| Crystal | Symmetry | Theory | Volume of the unit cell (Z = 1) [Å³] |
|---|---|---|---|
| KAs$_4$O$_6$F | P6mm | r²SCAN+rVV10 | 210.2 |